First-principles data

Task: estimate the r2SCAN result for ZnAg5 (P-62m, #189) (remark: metallic, and in good metals electrons carry most of the heat).
Answer: Pugh ratio (K/G) 3.82, longitudinal sound velocity 3.75 km s⁻¹, sound velocity v_T (shear mode) 1.65 km s⁻¹, average elastic wave velocity v_m 1.86 km s⁻¹, T_Debye 217 K and κ_min 0.60 W m-1 K-1

Q: What does r2SCAN give for Ta4CuSe8 (P63/mmc, #194)?
A: The Im ε_inter at ħω = 0.5 eV is 29, the Im ε_inter at ħω = 0.75 eV is 13, the Im ε_inter at ħω = 1 eV is 7.7, the Im ε_inter at ħω = 1.25 eV is 4.2, the Im ε_inter at ħω = 1.5 eV is 2.6 and the Im ε_inter at ħω = 2 eV is 3.6.